At the r2SCAN+U shifted to the HSE06 gap level, BaNi$_3$V$_2$O$_{10}$H$_2$ (space group R$\bar{3}$m) shows a refractive index at long wavelengths of 2.01, an electronic permittivity of 4.03, a refractive index at 589 nm of 2.06, a birefringence at long wavelengths of 0.051, a birefringence at 589 nm of 0.049 and a Abbe number of 24. At the r2SCAN level, Ca2NbPt3Si4 (space group P-4m2) shows a colour CIELAB (L*) of 81, a colour CIELAB (a*) of -4, a colour CIELAB (b*) of 7 and a colour CIELAB (C*) of 8. At the r2SCAN level, K2Lu(CO3)(PO4) (space group P21/m) shows an electron mass (along a) of 0.55 m_e, an electron mass (along b) of 0.61 m_e and an electron mass (along c) of 0.63 m_e. According to r2SCAN+rVV10, a neutral missing Nb atom in NbK$_6$As$_3$O (space group P2$_1$3) (Nb-rich) (remark: ends as As on Nb's site beside a vacancy of As) has a unrelaxed formation energy of 9.17 eV and a change of net moment of 1 μB.